First-principles data

compound; space group; system; theory; remark; result
MnSbS2; P2/c; -; DFT (r2SCAN); -; theoretical band gap including spin-orbit coupling 0.00 eV
Zr₄SnSe₈; R-3m; -; hybrid DFT (HSE06); -; theoretical band gap including spin-orbit coupling 0.00 eV
HfZnAl₄; Cmmm; -; DFT (r2SCAN); -; theoretical band gap including spin-orbit coupling 0.00 eV
Y₂Pt₄Zn₃Al; P-4m2; -; DFT (r2SCAN); -; theoretical band gap including spin-orbit coupling 0.00 eV
Gd₁₂Nb₃VO₂₈; C2/m; -; hybrid DFT (HSE06); -; theoretical band gap including spin-orbit coupling 3.05 eV
Mg₃Sc₆Hf₂Te₁₆; R3m; -; hybrid DFT (HSE06); -; theoretical band gap including spin-orbit coupling 0.62 eV
AgZrSnS₄; Imma; -; hybrid DFT (HSE06); -; theoretical band gap including spin-orbit coupling 0.00 eV
Pt₂Sb; Aea2; -; DFT (r2SCAN); -; theoretical band gap including spin-orbit coupling 0.00 eV
AgGaS0.75Se1.25; I-42d; random alloy; hybrid DFT (HSE06); -; "theoretical band gap including spin-orbit coupling 1.64 eV; theoretical band gap bowing parameter 0.20 eV"
Sn₂₈O₄₁Se; P1; -; hybrid DFT (HSE06); -; theoretical band gap including spin-orbit coupling 3.24 eV
Sr₃Pt₈Ga; R3m; -; DFT (r2SCAN); -; theoretical band gap including spin-orbit coupling 0.00 eV
Ba₂NiRhSn₄; Amm2; -; DFT (r2SCAN); -; theoretical band gap including spin-orbit coupling 0.00 eV
Nb₁₀Sn₇; P-31m; -; DFT (r2SCAN); -; theoretical band gap including spin-orbit coupling 0.00 eV
Ti₅Ta₂Pd; Fmm2; -; DFT (r2SCAN); -; theoretical band gap including spin-orbit coupling 0.00 eV
Ca₂AgAuP₂; P-6m2; -; hybrid DFT (HSE06); -; theoretical band gap including spin-orbit coupling 0.00 eV
CoFeTe₄; P2/m; -; r2SCAN+rVV10; -; theoretical band gap including spin-orbit coupling 0.00 eV
BiInS₂; R-3m; -; hybrid DFT (HSE06); -; theoretical band gap including spin-orbit coupling 0.27 eV
YbS2Cl2; P-1; -; r2SCAN+rVV10; -; theoretical band gap including spin-orbit coupling 0.00 eV
Ca₂LaIr₂; Immm; -; DFT (r2SCAN); -; theoretical band gap including spin-orbit coupling 0.00 eV
Cu₁₅IrB₁₆Se₁₆S₁₆; P1; -; r2SCANh; -; "theoretical band gap including spin-orbit coupling 1.30 eV; mass density 5.21 g/cm^3; energy relative to competing phases 59 meV atom⁻¹"
DyPdTl; P-62m; -; DFT (r2SCAN); 4f levels left out; theoretical band gap including spin-orbit coupling 0.00 eV
La₂AlSn₈; P4/mmm; -; DFT (r2SCAN); -; theoretical band gap including spin-orbit coupling 0.00 eV